Calculated properties

With r²SCAN+rVV10, we obtain for C12H16N2O12 [No. 2] a first-order pressure coefficient of the electronic gap of -84.8 meV/GPa, a calculated dE_g/d ln V of 1.51 eV and an incompressibility K of 17.8 GPa.

Calculations on C18H14F4N2O2 [P-1] with r²SCAN+rVV10 yield a first-order pressure coefficient of the electronic gap of 9.4 meV/GPa, a calculated dE_g/d ln V of -0.13 eV, a calculated slope of the minimum direct gap vs. ln(V/V_0) of 0.06 eV and an incompressibility K of 13.9 GPa.